Calculated properties

| Crystal | Space group | System | Functional | Remark | Result | expt. |
|---|---|---|---|---|---|---|
| Cu2In2Sn | P-3m1, No. 164 | - | DFT-PBEsol | - | ρλ product along [001] 9.626 10⁻¹⁶ Ω m² | - |
| Ir2Sr2Zn | Immm, No. 71 | - | DFT (r2SCAN) | the magnetic order is undecided | net magnetization 0.14 Bohr magnetons per atom | - |
| amorphous Ge47Si13Sb9Te31 | - | - | r²SCAN+rVV10 | a learned potential made the glass | harmonic vibrational heat capacity per unit mass at 100 K 0.191 J/g·K; harmonic vibrational heat capacity per unit mass at 150 K 0.228 J/g·K; harmonic vibrational heat capacity per unit mass at 200 K 0.248 J/g·K; harmonic vibrational heat capacity per unit mass at 250 K 0.259 J/g·K; harmonic vibrational heat capacity per unit mass at room temperature 0.265 J/g·K; harmonic vibrational heat capacity per unit mass at 400 K 0.273 J/g·K | - |
| amorphous Ba40Al35Hf25 oxide | - | - | r²SCAN+rVV10 | a learned potential made the glass; this method failed its lab check; its conductivities tend to be low | Allen–Feldman thermal conductivity κ_AF at T = 100 K 0.307 W m⁻¹ K⁻¹; Allen–Feldman thermal conductivity κ_AF at T = 150 K 0.397 W m⁻¹ K⁻¹; Allen–Feldman thermal conductivity κ_AF at T = 200 K 0.460 W m⁻¹ K⁻¹; Allen–Feldman thermal conductivity κ_AF at T = 250 K 0.504 W m⁻¹ K⁻¹; Allen–Feldman thermal conductivity κ_AF at T = 400 K 0.576 W m⁻¹ K⁻¹; Allen–Feldman thermal conductivity κ_AF at T = 500 K 0.599 W m⁻¹ K⁻¹ | - |
| α-tin selenide | - | indium replacing tin, growth conditions most conducive to defect formation | r²SCAN+rVV10 with HSE06 band edges | - | defect formation enthalpy with the Fermi energy at midgap 0.46 eV | - |
| amorphous Zr50Hf42La8 oxide | - | - | r²SCAN+rVV10 | a learned potential made the glass; this method failed its lab check; its conductivities tend to be low | Allen–Feldman thermal conductivity κ_AF at T = 100 K 0.439 W m⁻¹ K⁻¹; Allen–Feldman thermal conductivity κ_AF at T = 150 K 0.618 W m⁻¹ K⁻¹; Allen–Feldman thermal conductivity κ_AF at T = 200 K 0.749 W m⁻¹ K⁻¹; Allen–Feldman thermal conductivity κ_AF at T = 250 K 0.842 W m⁻¹ K⁻¹; Allen–Feldman thermal conductivity κ_AF at T = 400 K 0.988 W m⁻¹ K⁻¹; Allen–Feldman thermal conductivity κ_AF at T = 500 K 1.03 W m⁻¹ K⁻¹ | - |
| CuPd3 | Pm-3m, No. 221 | - | DFT (r2SCAN) | - | mean Bader effective charge Q_B of Pd -0.10 e; mean Bader effective charge Q_B of Cu 0.31 e | - |
| MgPt4Sn3Sr2 | P-4m2, No. 115 | - | DFT (r2SCAN) | - | CIELAB lightness L* 79; CIE 1976 a* coordinate -7; colour coordinate b* 11; chroma C* 13 | - |
| BiY4Zn | F-43m, No. 216 | - | DFT (r2SCAN) | - | Y 4d PDOS at E_F (states/eV/Y atom) 0.60; Zn 3d PDOS at E_F (states/eV/Zn atom) 0.013; Bi 6s PDOS at E_F (states/eV/Bi atom) 0.004; Bi 6p PDOS at E_F (states/eV/Bi atom) 0.047 | - |
| GdAu | Cmcm | - | DFT (r2SCAN) | metallic, and in good metals electrons carry most of the heat | ratio of bulk modulus to shear modulus 3.61; longitudinal sound velocity 3.12 km/s; speed of sound (transverse waves) 1.40 km/s; mean sound velocity v_m 1.58 km/s; Debye temperature (Θ_D) 162 K; minimum lattice thermal conductivity 0.39 W m⁻¹ K⁻¹ | - |
| InLa6Sc | P4/mmm, No. 123 | - | DFT (r2SCAN) | - | ħω_p 2.17 eV; Fermi velocity v_F (rms) 2.39 ×10⁵ m/s; resistivity–mean free path product (ρλ) 26.9 ×10⁻¹⁶ Ω m² | - |
| Ga2GeSiY2 | Amm2, No. 38 | - | DFT (r2SCAN) | - | ħω_p 4.32 eV; Fermi velocity v_F (rms) 6.93 ×10⁵ m/s; resistivity–mean free path product (ρλ) 19.4 ×10⁻¹⁶ Ω m²; minimum plasma energy ħω_p 3.37 eV; plasma frequency along the direction where it is highest 4.92 eV; ρ × λ (best axis) 14.5 ×10⁻¹⁶ Ω m² | - |
| dinickel silicide | P-62m, No. 189 | - | DFT (r2SCAN) | - | ρ 7.538 g cm⁻³; ⟨d_NN⟩ 2.327 Å; unit-cell edge length a 6.402 Å; cell length c 2.709 Å; average distance from the Ni site to its first coordination shell 2.441 Å | Ni2Si (orthorhombic, Pnma): density = 7.23 g/cm³ |
| Na8Se12Ta2W | Cc, No. 9 | - | r²SCAN+rVV10 | - | modulus of elasticity in shear 8 GPa; Young's modulus 21 GPa | - |
| beta-bismuth niobate | - | - | r²SCAN shifted to the HSE06 gap | - | refractive index at 589 nm in a direction 33° from the b axis 2.40; refractive index at 43° from [001] at a wavelength of 589 nm 2.40; n(589 nm) at 23° from the a axis 2.47 | - |
| Sr4MnP4 | P42/nmc | - | r²SCAN+rVV10 | - | magnetic moment at the Mn site 3.05 Bohr magnetons; magnetic moment at the P site -0.09 Bohr magnetons | - |